DFT results

BiTeBr/In2Se3-tet vdW heterojunction | r2SCAN+rVV10 (remark: unreliable, as it has next to no gap) | binding energy: 10.31 meV/Å² | spacing: 3.469 Å
K2NaBiBr6 (space group P21/c) | r2SCAN+rVV10 | mean electron effective mass: 1.10 electron masses
Tl3BS3 (space group P21/m), Be on B's site | r2SCAN with HSE06 band edges (remark: further charges may be stable) | transition level above valence band (+1/-1): 0.12 eV | transition level below conduction band (+1/-1): 1.64 eV
strontium scandate (space group Pnma), nitrogen replacing oxygen, Wyckoff 4c, x = 0.29, y = 0.25, z = 0.84, in the chemical potential limit that most favors the defect | r2SCAN with HSE06 band edges | formation energy with Fermi level at valence band top (charge +1): 1.32 eV | formation energy with Fermi level at valence band top (charge 0): 2.27 eV | formation energy with Fermi level at valence band top (charge -1): 4.18 eV
TaIr3/Ge(111) Schottky contact | r2SCAN | interface energy: 1.51 J/m²
KSmS2 (space group R-3m), T = 600 K | r2SCAN+rVV10 | lattice thermal conductivity: 2.2 W/(m K) | isotopically pure lattice thermal conductivity: 2.3 W/(m K) | lattice thermal conductivity in 100 nm grains: 1.8 W/(m K) | lattice thermal diffusivity: 1.5 mm²/s | isochoric heat capacity: 1.53 MJ/(m³ K) | heat capacity weighted anharmonic linewidth percent of frequency: 3.4
AsRhF6 (space group R-3) | PBEsol | lowest optical phonon at the zone centre (negative if imaginary): 126.2 cm⁻¹ | mean electronic relative permittivity: 5.064 | long-wavelength refractive index (mean over directions): 2.250
LaAsS (space group Pnma) | r2SCAN | volume: 24.1 Å³ per atom
HfGe2F8 (space group C2/m), electrons | HSE06 + SOC | highest power factor over relaxation time (300 K): 19 ×10¹⁰ W/(m K² s) | highest power factor over relaxation time (600 K): 35 ×10¹⁰ W/(m K² s) | highest power factor over relaxation time (900 K): 46 ×10¹⁰ W/(m K² s)
ZrSnSb (space group P4/nmm) | r2SCAN | resistivity times mean free path along worst axis: 66.4 ×10⁻¹⁶ Ω m²
Ag2ZnSn (space group P4/mmm) | r2SCAN | field gradient Vzz (Sn): 7.79 ×10²¹ V/m² | field gradient's asymmetry (Sn): 0.00
MnCuAuGa (space group F-43m) | r2SCAN | plasma frequency: 6.95 eV | rms Fermi velocity: 8.99 ×10⁵ m/s | resistivity times mean free path: 9.98 ×10⁻¹⁶ Ω m² | spin polarisation of current: 49 %